r²SCAN+U+rVV10 predicts that cesium titanium bromide (Cs3Ti2Br9) in P6_3/mmc has a total spin moment of 0.00 μB/formula unit.
r²SCAN+rVV10 gives PaThSbTe in F-43m a total spin moment of 0.00 μB/formula unit.
PBEsol gives ZrNbFe2Co2 in Imm2 (remark: doubtful; another spin order may be lower) a total spin moment of 2.87 μB/formula unit.
r²SCAN gives intermetallic GdAu in Cmcm a total spin moment of 0.00 μB/formula unit.
r²SCAN+U gives V4O7F5 in P1 a total spin moment of 0.00 μB/formula unit.
r²SCAN+rVV10 predicts that BaTeSe in Cc has a total spin moment of 0.00 μB/formula unit.
r²SCAN predicts that V6WO12 in R-3 (remark: other calculations of this phase find no net moment) has a total spin moment of 12.00 μB/formula unit.
r²SCAN gives Cr2CuTe2SeCl in Ima2 a total spin moment of 6.01 μB/formula unit.
HSE06 gives Hf2NbTiO8 in I-42m (remark: another spin order may be lower) a total spin moment of 1.00 μB/formula unit.
PBEsol predicts that intermetallic VRh2Ga in I4/mmm has a total spin moment of 0.23 μB/formula unit.
r²SCAN+rVV10 predicts that SrPdS2 in I41/amd has a total spin moment of 0.00 μB/formula unit.
r²SCANh predicts that platinum tin sulfide (Pt35SnS36) in Pmm2 has a total spin moment of 0.00 μB/formula unit.
r²SCAN predicts that Zn3CoFe2Sr3As6 in Pmmn has a total spin moment of 0.00 μB/formula unit.
r²SCAN+rVV10 gives lithium europium antimonide (LiEuSb) in P6_3/mmc a total spin moment of 7.00 μB/formula unit.
r²SCAN+U predicts that langbeinite-type Tl2Mn2S3O12 (remark: the magnetic order is undecided) has a total spin moment of 0.00 μB/formula unit.
r²SCAN gives Mn2Li3P2F in I4mm a total spin moment of 0.00 μB/formula unit.
PBEsol gives yttrium titanium oxide (Y3TiO) in Pm-3m (remark: another spin order may be lower) a total spin moment of 1.06 μB/formula unit.
HSE06 predicts that intermetallic Lu2Mn3NiGa4 in C222 (remark: not the ground state) has a total spin moment of 12.11 μB/formula unit.
r²SCAN gives FeSi-type GaPt a total spin moment of 0.00 μB/formula unit.
r²SCAN gives intermetallic Zr2Fe3Rh in P6_3/mmc a total spin moment of 0.00 μB/formula unit.
r²SCAN+rVV10 gives indium uranium selenide (In2U3Se6) in C2/m a total spin moment of 0.00 μB/formula unit.
r²SCAN predicts that gold tantalum sulfide (AuTaS2) in P-6m2 has a total spin moment of 0.00 μB/formula unit.
BEEF-vdW predicts that intermetallic Co4Pd5Ni in P2/m (remark: another spin order may be lower) has a total spin moment of 9.76 μB/formula unit.
r²SCAN+U gives LaCrP2O8 in P-3 a total spin moment of 3.0 μB/formula unit.